[r2SCAN] cubic IrRhTiSc [F-43m, No. 216]: computed electronic band gap E_g with SOC included = 0.00 eV
[LDA] NiAlP [F-43m]: average volume per atom = 12.9 Å³/atom
[r2SCAN] tetragonal AuNiTaTi [P4mm, No. 99]: reflectance (λ = 450 nm) = 58 %, reflectance (λ = 550 nm) = 59 %, reflectance (λ = 633 nm) = 57 %, reflectance (λ = 650 nm) = 58 %
[r2SCAN+rVV10] hexagonal Nb3SbS6 [P-6m2, No. 187]: largest atomic magnetic moment = 0.34 Bohr magnetons, saturation magnetisation μ_0M_s = 0.00 T, abs(P(E_F)) = 0.00 %
[r2SCAN] orthorhombic GaCu3 [Imm2, No. 44]: reflectance (λ = 450 nm) = 58 %, reflectance (λ = 550 nm) = 56 %, reflectance (λ = 633 nm) = 75 %, reflectance (λ = 650 nm) = 77 %
[r2SCAN+rVV10] RbCdPuBr6 [P-31c]: average volume per atom = 37.1 Å³/atom
[r2SCAN] Sn dissolved in Cu at 550 K: free energy of grain boundary segregation = -0.613 eV, segregation energy at the most favorable site = -1.01 eV, volume change per dissolved impurity atom = 10.6 Å3
[HSE06+SOC] cubic BiAuCa, holes in the valence band: Seebeck coefficient S at T = 300 K and doping concentration 1e+18 cm⁻³ = -41 μV K⁻¹, Seebeck coefficient S at T = 300 K and doping concentration 1e+19 cm⁻³ = -42 μV K⁻¹, Seebeck coefficient S at T = 300 K and doping concentration 1e+20 cm⁻³ = -44 μV K⁻¹, Seebeck coefficient S at T = 300 K and doping concentration 1e+21 cm⁻³ = 11 μV K⁻¹
[r2SCAN] P3TeO9 [Cc]: elastic stiffness constant C11 = 54.1 GPa, elastic stiffness constant C12 = 23.0 GPa, elastic stiffness constant C13 = 21.0 GPa, elastic stiffness constant C22 = 74.5 GPa, elastic stiffness constant C23 = 24.0 GPa, elastic stiffness constant C33 = 52.8 GPa
[PBEsol] tetragonal Ga2Au2Ce [I4/mmm, No. 139]: average volume per atom = 19.6 Å³/atom
[r2SCAN shifted to the HSE06 gap] orthorhombic PtSe2 [Pnma, No. 62]: n (E ∥ a, λ = 589 nm) = 4.68, b-axis refractive index at 589 nm = 5.17, refractive index along the c axis at 589 nm = 4.54
[r2SCAN+SOC] Li6AsS5I [Cc], electrons: Seebeck coefficient S at T = 900 K and doping concentration 1e+18 cm⁻³ = -503 μV K⁻¹, Seebeck coefficient S at T = 900 K and doping concentration 1e+19 cm⁻³ = -307 μV K⁻¹, Seebeck coefficient S at T = 900 K and doping concentration 1e+20 cm⁻³ = -134 μV K⁻¹